Crystal, Space group, Method, Logarithmic derivative of the magnetic moment with respect to volume, Bulk modulus [GPa]
RuFeP2, "P2_1/m, #11", r2SCAN, 7.24, 177
CoMn3W2, "R-3m, #166", r2SCAN, 2.45, 201